Within PET-MAD-S 1.6 (machine-learned potential), Ti2Mo3 in C2/m is found to have a volume of the conventional unit cell of 159.6 Å³ and a number of formula units Z of 2. Within DFT (r2SCAN), Cr$_2$CeSi$_2$C in P4/mmm, No. 123 is found to have a volume of the conventional unit cell (Z = 1) of 85.62 Å³ and a volume per atom of 14.27 Å³. Ga$_4$AlZn$_2$Ba in Immm, No. 71 was studied in DFT (PBEsol), where its volume of the conventional unit cell equals 312.9 Å³ and its number of atoms in the cell equals 16. InAl2GaAs2Sb2 in Pm was studied in DFT (r2SCAN), where its volume of the conventional unit cell equals 218.4 Å³, its number of formula units Z equals 1 and its volume per atom equals 27.30 Å³.